Calculated properties

triclinic C8H18Cu3N12O6S2 (space group P-1)
functional: r2SCAN+rVV10
elastic tensor component C11: 27.2 GPa
elastic tensor component C12: 7.1 GPa
elastic tensor component C13: 10.3 GPa
elastic tensor component C22: 34.2 GPa
elastic tensor component C23: 5.4 GPa
elastic tensor component C33: 28.6 GPa

triclinic intermetallic Mg13Ag2 (space group P-1)
functional: r2SCAN
elastic tensor component C24: 9.0 GPa
elastic tensor component C25: 8.1 GPa
elastic tensor component C26: -4.3 GPa
elastic tensor component C34: -15.4 GPa
elastic tensor component C35: 5.0 GPa
elastic tensor component C36: 3.4 GPa

ScPdZn3 (space group Pm-3m)
functional: r2SCAN
elastic tensor component C11: 137 GPa
elastic tensor component C12: 92.3 GPa
elastic tensor component C44: 74.6 GPa

Y2CuSi (space group P21/m)
functional: r2SCAN
elastic tensor component C11: 139 GPa
elastic tensor component C12: 48.2 GPa
elastic tensor component C13: 49.3 GPa
elastic tensor component C22: 151 GPa
elastic tensor component C23: 58.2 GPa
elastic tensor component C33: 117 GPa

Ba6RhIr (space group C2/m)
functional: r2SCAN+rVV10
elastic tensor component C11: 34.5 GPa
elastic tensor component C12: 5.9 GPa
elastic tensor component C13: 12.1 GPa
elastic tensor component C22: 16.1 GPa
elastic tensor component C23: 6.0 GPa
elastic tensor component C33: 32.3 GPa

trigonal Mo2Se3S (space group P3m1)
functional: r2SCAN+rVV10
elastic tensor component C11: 196 GPa
elastic tensor component C12: 48.8 GPa
elastic tensor component C13: 11.3 GPa
elastic tensor component C33: 49.3 GPa
elastic tensor component C44: 15.6 GPa
elastic tensor component C14: -0.1 GPa

monoclinic intermetallic CaMg11Al (space group C2/m)
functional: r2SCAN
elastic tensor component C11: 75.0 GPa
elastic tensor component C12: 20.3 GPa
elastic tensor component C13: 21.0 GPa
elastic tensor component C22: 71.7 GPa
elastic tensor component C23: 26.9 GPa
elastic tensor component C33: 69.9 GPa

monoclinic intermetallic V7Al45 (space group C2/m)
functional: r2SCAN
elastic tensor component C46: -5.1 GPa